Simulation summary

SrIn2P2 (space group #194), (10-10) face / r2SCAN meta-GGA / work function Φ: 3.2 eV
ordered Zr0.5Ti0.5NiGe (space group #160), (11-20) face, 8.1 Å film / DFT-LDA (remark: doubtful) / work function Φ: 4.2 eV
ordered In0.5Al0.5Se (space group #140), (110) face / r2SCAN meta-GGA / work function Φ: 4.7 eV
CaPtGe2 (space group #63), (001) face, top layer Ge, then CaPt2 / r2SCAN meta-GGA / work function Φ: 4.2 eV
WRu3 (space group Pmm2), (001) surface, ending in Ru over W / r2SCAN meta-GGA / work function Φ: 4.8 eV
MnFe4 (space group #69), (013) face / r2SCAN meta-GGA / work function Φ: 3.8 eV